Calculated properties

Formula	Symmetry	Method	Remark	Net magnetic moment per formula unit [μB]
Ho6WN6F6	R-3	r2SCAN	4f moments left out	0.00